alpha-AlF3, substitutional Ti on the Al site / r2SCAN with HSE06 band edges / no. of unpaired electrons for defect charge +1 0.00 / no. of unpaired electrons for defect charge 0 1 / no. of unpaired electrons for defect charge -1 2